compound; space group; method; result
Ga1 Hg1 Sb1 Te1; No. 160; PBEsol; "volume of the conventional unit cell (hexagonal axes) 375.9 Å³; number of formula units Z 3"
Al1 Ga3 In2 P6; No. 8; GFN1-xTB (tight binding); volume of the conventional unit cell (Z = 2) 557.4 Å³
Eu2Zn4Si3Ge; Amm2; PBEsol; "volume of the conventional unit cell 356.0 Å³; number of formula units Z 2"
B1 In1 N2; No. 187; r2SCAN+rVV10; "volume of the conventional unit cell 56.49 Å³; number of atoms in the cell 4; volume per atom 14.12 Å³"
S8 Sc4 Ti1; No. 166; r²SCAN; "volume of the conventional unit cell (hexagonal axes, 39 atoms) 801.5 Å³; volume per atom 20.55 Å³"
La1 N3 Nb2 O3 Sr1; No. 26; HSE06; volume of the conventional unit cell (20 atoms) 265.4 Å³
B3 Rh6 Si1 Zr1; No. 187; r²SCAN; "volume of the conventional unit cell 135.0 Å³; number of atoms in the cell 11; volume per atom 12.27 Å³"
CdSn2P2; I41/amd; r²SCAN; "volume of the conventional unit cell 552.8 Å³; number of formula units Z 4"
Rh1 V4; No. 12; r²SCAN; volume of the conventional unit cell (Z = 2) 132.3 Å³
Ag4 Gd3 Li1; No. 229; PET-OMat-S (machine-learned potential); volume of the conventional unit cell (16 atoms) 381.8 Å³
Ba4 Bi2 Cd2 O12; No. 1; r²SCAN; "volume of the conventional unit cell 321.4 Å³; number of formula units Z 1"
Mn1 N2 Sn1; No. 33; r2SCAN+rVV10; "volume of the conventional unit cell 222.6 Å³; number of formula units Z 4; volume per atom 13.91 Å³"